First-principles data

Cs2Sc2Sb2S (space group I4/mmm) / r²SCAN+rVV10 / calculated SOC-corrected band gap: 0.00 eV
C11H13N3O9Zn (space group P-1, triclinic) / DFT-HSE06 / calculated electronic band gap: 4.6 eV
CsLiCeBr6 (space group P-31c, trigonal) / r²SCAN+rVV10 / distance to the convex hull: 52 meV atom⁻¹ / E_coh per atom: 3.56 eV per atom / calculated density: 3.60 g/cm3
LaYZn2As2O2 (space group P4mm, tetragonal), T/K = 300 / DFT-r2SCAN / lattice contribution to the thermal conductivity: 4.8 W m-1 K-1 / lattice thermal conductivity without isotope scattering: 4.9 W m-1 K-1 / κph with boundary scattering for 100 nm grains: 3.5 W m-1 K-1 / lattice thermal diffusivity αL: 2.3 mm²/s / isochoric heat capacity per unit volume: 2.06 MJ/(m³ K) / heat-capacity-weighted mean anharmonic linewidth relative to frequency (%): 2.2